First-principles data

formula, symmetry, method, remark, total spin moment per formula unit [μB]
Ni₅Al, P-62m, HISS, -, 3.00
V₄FeNi₁₅, P4/mmm, r²SCAN, -, 8.49
ScAlTiO₅, Amm2, r²SCAN, -, 0.00
TmPd₂In, Fm-3m, r²SCAN, 4f moments left out, 0.00
VF2, P42/mnm, LDA+U, other calculations of this phase find no net moment, 3.00
Rb₂HgPu₃O₁₂, P-1, r²SCAN+U, -, 2.00
Ba₂CuTaTe₅, Cmcm, r²SCAN, -, 0.00
B₆AsP₅, C222, r²SCAN, -, 0.00
Zn2Pt3O8, P4332, r²SCAN, -, 0.00
SnGe₂O₆, P4₂/mnm, r²SCAN+rVV10, -, 0.00
La10GaSi5, C2, r²SCAN, -, 0.00
Na₂CrIr₂S₆, C2/m, r²SCAN, -, 2.07
Ba₂HgI₆, P2₁/c, r²SCAN+rVV10, -, 0.00
Tm₃BO₆, Cmc2₁, r²SCAN, 4f moments left out, 0.00
Fe2PdPt, P4/mmm, r²SCAN, -, 7.11
Li₂NiCo₃O₈, R3m, PBE, another spin order may be lower, 0.80
Sb₂(SO₃)₂(SO₄), C2/c, HSEsol, -, 0.00
Tl₂PbGeSe₄, I-42m, r²SCANh, -, 0.00
Tl₂Hg₃Se₄, C2/c, r²SCAN+rVV10, -, 0.00
(NO₂)₈Pd(AsF₆)₇F₆, P-1, r²SCAN+rVV10, the magnetic order is undecided, 1.00
Hf2FeAg, P4/mmm, r²SCAN, -, 0.00
Li2EuGeS4, I-42m, r²SCAN, the magnetic order is undecided, 0.00
EuCu₂Sb₂, P4/nmm, r²SCAN, -, 0.00
La₂NiTiO₆, P2₁/c, r²SCAN+U+rVV10, -, 0.00